Simulation summary

Nb3V3B4 in Amm2 was studied in r2SCAN meta-GGA, where its colour CIELAB (L*) equals 78, its colour CIELAB (a*) equals 1, its colour CIELAB (b*) equals 3 and its colour CIELAB (C*) equals 3.

Within r2SCAN meta-GGA, La3Ir2Ga3 in No. 63 is found to have a colour CIELAB (L*) of 77, a colour CIELAB (a*) of 0.00, a colour CIELAB (b*) of 0.00 and a colour CIELAB (C*) of 0.00.

CoNi2Zn in No. 65 was studied in r2SCAN meta-GGA, where its colour CIELAB (L*) equals 84, its colour CIELAB (a*) equals -1, its colour CIELAB (b*) equals 4 and its colour CIELAB (C*) equals 4.

ZrTi2InN in P4/mmm was studied in r2SCAN meta-GGA, where its colour CIELAB (L*) equals 78, its colour CIELAB (a*) equals -3, its colour CIELAB (b*) equals 1 and its colour CIELAB (C*) equals 4.

Within r2SCAN+rVV10, ZrSiTe in No. 129 is found to have a colour CIELAB (L*) of 69, a colour CIELAB (a*) of -2, a colour CIELAB (b*) of -3 and a colour CIELAB (C*) of 3.

Within r2SCAN meta-GGA, Hf6AlSn in No. 123 is found to have a colour CIELAB (L*) of 80, a colour CIELAB (a*) of 2, a colour CIELAB (b*) of 3 and a colour CIELAB (C*) of 3.

Sc3CSb in No. 65 was studied in r2SCAN meta-GGA, where its colour CIELAB (L*) equals 67, its colour CIELAB (a*) equals 3, its colour CIELAB (b*) equals -2 and its colour CIELAB (C*) equals 4.

Zr2MnCoIr2Al2 in No. 115 was studied in r2SCAN meta-GGA, where its colour CIELAB (L*) equals 72, its colour CIELAB (a*) equals 1, its colour CIELAB (b*) equals -3 and its colour CIELAB (C*) equals 4.

Nb3V8W in No. 156 was studied in r2SCAN meta-GGA, where its colour CIELAB (L*) equals 84, its colour CIELAB (a*) equals -1, its colour CIELAB (b*) equals 2 and its colour CIELAB (C*) equals 2.

ScMg2ZrCu2Au2 in No. 115 was studied in r2SCAN meta-GGA, where its colour CIELAB (L*) equals 74, its colour CIELAB (a*) equals -2, its colour CIELAB (b*) equals 8 and its colour CIELAB (C*) equals 9.

Co3FeN4 in No. 121 was studied in r2SCAN meta-GGA, where its colour CIELAB (L*) equals 85, its colour CIELAB (a*) equals 0.00, its colour CIELAB (b*) equals 3 and its colour CIELAB (C*) equals 3.

Ca2Ir in C2/m was studied in r2SCAN meta-GGA, where its colour CIELAB (L*) equals 72, its colour CIELAB (a*) equals 3, its colour CIELAB (b*) equals 1 and its colour CIELAB (C*) equals 3.